First-principles data

When trigonal ordered Li0.5Na0.5AgSe (P-3m1, trigonal) is calculated with HSE06, the cell volume is 125.3 Å³ and the number of atoms in the cell is 6.

We ran MACE-MPA-0 (machine-learned potential) on orthorhombic YIn2N3 (Immm, orthorhombic) and found that its cell volume (12 atoms) is 163.6 Å³ and its volume per atom is 13.64 Å³.

We ran r2SCAN on Sc6GeTe3S2 (C2) and found that its cell volume is 531.5 Å³ and its number of atoms in the cell is 24.

We ran PBE on tetragonal Sn5C4Ge (I-4, tetragonal) and found that its cell volume is 372.0 Å³ and its number of formula units Z is 2.

When CdIn2Te4 (R-3m) is calculated with r²SCAN+rVV10, the cell volume (hexagonal axes, Z = 3) is 627.5 Å³ and the volume per atom is 29.88 Å³.

We ran PET-MAD-S 1.6 (machine-learned potential) on HfZrC2 (R-3m) and found that its cell volume (hexagonal axes, 24 atoms) is 308.0 Å³.

When monoclinic PtIrCu2Al6 (Cm, monoclinic) is calculated with HSE06, the cell volume is 305.9 Å³, the number of formula units Z is 2 and the volume per atom is 15.29 Å³.

We ran SevenNet-0 (machine-learned potential) on mazorite (Ba3P2O8) and found that its cell volume (hexagonal axes) is 599.1 Å³ and its number of formula units Z is 3.

When trigonal Mn5Se8 (P-3m1, trigonal) is calculated with r2SCAN, the cell volume is 282.0 Å³, the number of formula units Z is 1 and the volume per atom is 21.69 Å³.

We ran HSE06 on monoclinic BaCa7Ge16O40 (C2, monoclinic) and found that its cell volume is 1486 Å³ and its number of formula units Z is 2.

We ran vdW-DF-cx on zinc-blende CdSe (F-43m) and found that its cell volume is 225.6 Å³, its number of formula units Z is 4 and its volume per atom is 28.20 Å³.

When rhombohedral TiF (R-3m, rhombohedral) is calculated with r²SCAN+D3(BJ), the cell volume (hexagonal axes) is 154.6 Å³ and the number of formula units Z is 6.